Computed values

[r²SCAN] stannite Cu2BeSnS4: nearest neighbours (Be–S) = 2.13 Å, nearest neighbours (Cu–S) = 2.29 Å, nearest neighbours (Sn–S) = 2.44 Å